Simulation summary

| Formula | Space group | Functional | Result |
|---|---|---|---|
| Nb$_2$AgLiO$_6$ | R3 | HSE06 hybrid DFT | cell volume (hexagonal axes, Z = 3) 350.1 Å³ |
| MnAs$_2$O$_6$ | P$\bar{3}$1m | r²SCAN+U | unit-cell volume (9 atoms) 94.41 Å³ |
| ZrTaCN | R3m | PET-OMat-S (machine-learned potential) | unit-cell volume (hexagonal axes, 12 atoms) 141.0 Å³ |
| Cs$_2$RbTeF | P4/mmm | DFT (PBEsol) | volume of the unit cell 182.9 Å³; number of formula units Z 1 |
| GaCuMg$_2$Se$_4$ | Aem2 | r2SCAN meta-GGA | volume of the unit cell (32 atoms) 768.3 Å³ |
| Al$_6$MoNb | P4/mmm | HSE06 hybrid DFT | volume of the conventional unit cell (Z = 1) 122.1 Å³; volume per atom 15.26 Å³ |
| Zn2ScGa3O8 | R-3m | HSE06 hybrid DFT | cell volume (hexagonal axes, Z = 3) 451.0 Å³ |
| rock-salt LuSe | - | PBE+D3(BJ) | unit cell volume (8 atoms) 173.0 Å³ |
| Ga4Sb3As | Cm | DFT (PBEsol) | unit cell volume (16 atoms) 432.1 Å³ |
| SiGe3 | R3m | DFT (PBEsol) | unit cell volume (hexagonal axes) 528.6 Å³; number of formula units Z 6; volume per atom 22.02 Å³ |
| AlLiO$_2$ | P$\bar{3}$m1 | r2SCAN meta-GGA | cell volume (24 atoms) 193.2 Å³ |
| Ru$_3$NiSi$_8$ | Pm$\bar{3}$m | DFT (PBEsol) | conventional cell volume (12 atoms) 173.0 Å³ |
| Sc4P3Se | Pm-3m | DFT (PBEsol) | volume of the unit cell (8 atoms) 147.2 Å³ |
| Sr$_6$N$_2$BiSb | Fm$\bar{3}$m | PET-OMAD-S (machine-learned potential) | unit-cell volume (40 atoms) 1093 Å³ |
| Co$_3$FeMn$_4$ | P4/nmm | r2SCAN meta-GGA | cell volume V (Z = 2) 195.5 Å³ |
| ScGd$_3$O | Pm$\bar{3}$m | r2SCAN meta-GGA | volume of the conventional unit cell (Z = 1) 119.1 Å³ |